F4Lu3S4Sc [I4mm, no. 107] | SevenNet-0+D3(BJ) (machine-learned potential) | unit cell volume: 352.4 Å³ | number of formula units Z: 2
KEuPd5Zn5 [Cmm2] | PET-OMat-S (machine-learned potential) | unit cell volume (24 atoms): 450.0 Å³ | volume per atom: 18.75 Å³
CuHfNiRh [Pmmm, no. 47] | r2SCAN | unit cell volume (4 atoms): 55.24 Å³ | volume per atom: 13.81 Å³
GeO6Se2 [P21/c, no. 14] | PBE | unit cell volume (18 atoms): 267.5 Å³
LuAlB2O6 [R-3] | MACE-MPA-0 (machine-learned potential) | unit cell volume (hexagonal axes): 285.9 Å³ | number of atoms in the cell: 30
B4Mn3 [Immm, no. 71] | MACE-MPA-0 (machine-learned potential) | unit cell volume: 105.5 Å³ | number of atoms in the cell: 14
ZrPd6Bi [P4/mmm] | r2SCAN | unit cell volume: 133.5 Å³ | number of atoms in the cell: 8
CrF6KRb [F-43m, no. 216] | PBEsol (remark: doubtful) | unit cell volume (Z = 4): 577.5 Å³
In2Y2Zr [Immm, no. 71] | SevenNet-l3i5 (machine-learned potential) (remark: doubtful: it relaxed to a cell whose proportions differ from the given one's by over 8%) | unit cell volume (Z = 2): 272.7 Å³
HgO3Pb [R32, no. 155] | PBEsol | unit cell volume (hexagonal axes): 445.5 Å³ | number of formula units Z: 6 | volume per atom: 14.85 Å³
hexagonal La2O3 [P-3m1, no. 164] | HSE12s | unit cell volume: 81.19 Å³ | number of atoms in the cell: 5 | volume per atom: 16.24 Å³
LiCrS2 [P-3m1] | PET-OMat-S (machine-learned potential) (remark: not the ground state) | unit cell volume: 63.41 Å³ | number of atoms in the cell: 4
CsFeO2 [P212121, no. 19] | r²SCAN+U | unit cell volume: 298.6 Å³ | number of atoms in the cell: 16
Co3V2 [P21/m, no. 11] | PBEsol | unit cell volume: 110.6 Å³ | number of formula units Z: 2 | volume per atom: 11.06 Å³
Ca4N2BrI [R-3m] | r2SCAN | unit cell volume (hexagonal axes, 24 atoms): 517.3 Å³ | volume per atom: 21.55 Å³
CoGePtSi [Pmc21, no. 26] | PET-OMat-S (machine-learned potential) | unit cell volume: 113.4 Å³ | number of atoms in the cell: 8